Calculated properties

GGA-PBEsol predicts that InGaV2O8 (No. 12) has an electron band mass of 2.79 m0. r²SCAN+D3(BJ)-ATM predicts that C12H4I4Te2S4 (P-1) has an electron band mass of 0.66 m0.